First-principles data

We ran r²SCAN+U on Mn₃Fe₂O₈ [C2/m] and found that its magnetic moment is 1.00 μB/formula unit. When kesterite Ag₂ZnSnTe₄ is calculated with r²SCAN+rVV10, the magnetic moment is 0.00 μB/formula unit. We ran r2SCAN on CoPt₂ [I4/mmm] and found that its magnetic moment is 2.76 μB/formula unit. When CsTl₂MnBr₅ [I4/mcm] is calculated with r²SCAN+U+rVV10, the magnetic moment is 0.00 μB/formula unit.